DFT results

## PtPd4Mn5 (Pmmm)
r²SCAN results
energy above hull: 0.0 meV/atom
cohesive energy: 4.41 eV/atom
states at Fermi level: 0.11 per eV per atom
unenhanced Sommerfeld coefficient: 2.5 mJ/(mol K²)
density: 10.12 g/cm³
formation energy with spin-orbit coupling: -0.585 eV/atom

## amorphous Ge0.29As0.22Te0.49
r2SCAN+rVV10 results
remark: a learned potential made the glass
vibrational entropy at 300 K: 5.33 k_B per atom
zero-point energy: 22.7 meV/atom

## RbGa3Se2O6F6 (P63mc)
r²SCAN results
vibrational entropy (50 K): 50 J/(mol K)
vibrational entropy (100 K): 131 J/(mol K)
vibrational entropy (200 K): 292 J/(mol K)
vibrational entropy (298 K): 419 J/(mol K)
vibrational entropy (600 K): 693 J/(mol K)
vibrational entropy (1000 K): 913 J/(mol K)

## Ni6NbTe2 (I4mm)
r²SCAN results
energy above hull: 53 meV/atom
cohesive energy: 4.50 eV/atom
states at Fermi level: 0.56 per eV per atom
unenhanced Sommerfeld coefficient: 11.97 mJ/(mol K²)
density: 8.72 g/cm³
formation energy with spin-orbit coupling: -0.176 eV/atom

## SrRh2Bi2 (P21/m)
r²SCAN results
energy above hull: 11 meV/atom
cohesive energy: 3.92 eV/atom
states at Fermi level: 0.58 per eV per atom
unenhanced Sommerfeld coefficient: 6.85 mJ/(mol K²)
density: 9.77 g/cm³
formation energy with spin-orbit coupling: -0.423 eV/atom

## Pb2K6O5 (P-1)
r²SCAN results
vibrational entropy (50 K): 61 J/(mol K)
vibrational entropy (100 K): 162 J/(mol K)
vibrational entropy (200 K): 324 J/(mol K)
vibrational entropy (298 K): 437 J/(mol K)
vibrational entropy (600 K): 653 J/(mol K)
vibrational entropy (1000 K): 815 J/(mol K)

## Co3Mg2Ge (P63/mmc)
r²SCAN results
energy above hull: 40 meV/atom
cohesive energy: 3.72 eV/atom
states at Fermi level: 0.66 per eV per atom
unenhanced Sommerfeld coefficient: 9.42 mJ/(mol K²)
density: 5.99 g/cm³

## CuO2F (C2221)
r2SCAN+rVV10 results
vibrational entropy (50 K): 5.2 J/(mol K)
vibrational entropy (100 K): 20.0 J/(mol K)
vibrational entropy (200 K): 52.0 J/(mol K)
vibrational entropy (298 K): 79.6 J/(mol K)
vibrational entropy (600 K): 138.4 J/(mol K)
vibrational entropy (1000 K): 186.4 J/(mol K)

## Co6NbHfSc4 (I4/mmm)
PBEsol+DMFT results
electronic heat capacity coefficient γ: 53.84 mJ/(mol K²)

## Rb2CaP2O6 (R-3m)
r²SCAN results
isochoric heat capacity (50 K): 54 J/(mol K)
isochoric heat capacity (100 K): 111 J/(mol K)
isochoric heat capacity (200 K): 170 J/(mol K)
isochoric heat capacity (298 K): 201 J/(mol K)
isochoric heat capacity (600 K): 245 J/(mol K)
isochoric heat capacity (1000 K): 263 J/(mol K)

## MoInZnO4 (Imma)
r2SCAN+U results
isochoric heat capacity (50 K): 20.3 J/(mol K)
isochoric heat capacity (100 K): 55.3 J/(mol K)
isochoric heat capacity (200 K): 109.2 J/(mol K)
isochoric heat capacity (298 K): 137.2 J/(mol K)
isochoric heat capacity (600 K): 163.8 J/(mol K)
isochoric heat capacity (1000 K): 170.8 J/(mol K)

## Sr2SbO2Se2 (C2/m)
r²SCAN results
energy above hull: 138 meV/atom
cohesive energy: 4.33 eV/atom
states at Fermi level: 0.28 per eV per atom
unenhanced Sommerfeld coefficient: 4.69 mJ/(mol K²)
density: 5.22 g/cm³
formation energy with spin-orbit coupling: -1.918 eV/atom

## PuAgRbTe2S (P21/m)
r2SCAN+rVV10 results
energy above hull: 38 meV/atom
cohesive energy: 3.80 eV/atom
states at Fermi level: 0.55 per eV per atom
unenhanced Sommerfeld coefficient: 7.74 mJ/(mol K²)
density: 6.41 g/cm³
formation energy with spin-orbit coupling: -1.174 eV/atom

## W2La2N5 (P4/mmm)
r²SCAN results
energy above hull: 5 meV/atom
cohesive energy: 6.52 eV/atom
states at Fermi level: 0.22 per eV per atom
unenhanced Sommerfeld coefficient: 4.59 mJ/(mol K²)
density: 9.71 g/cm³
formation energy with spin-orbit coupling: -1.212 eV/atom

## AgCuS (Cmcm)
r²SCAN results
isochoric heat capacity (50 K): 33.0 J/(mol K)
isochoric heat capacity (100 K): 50.4 J/(mol K)
isochoric heat capacity (200 K): 65.4 J/(mol K)
isochoric heat capacity (298 K): 70.2 J/(mol K)
isochoric heat capacity (600 K): 73.5 J/(mol K)
isochoric heat capacity (1000 K): 74.4 J/(mol K)

## delta-Al3Ni2
r²SCAN results
vibrational entropy (50 K): 3.5 J/(mol K)
vibrational entropy (100 K): 22.5 J/(mol K)
vibrational entropy (200 K): 73.0 J/(mol K)
vibrational entropy (298 K): 114.0 J/(mol K)
vibrational entropy (600 K): 195.0 J/(mol K)
vibrational entropy (1000 K): 257.0 J/(mol K)
measured: standard entropy = 136.5 J/(mol K) (δ, 298 K)